As3 Sr2 Y3 in I4/mmm, tetragonal
functional: r²SCAN+rVV10
unit-cell volume (16 atoms): 509.6 Å³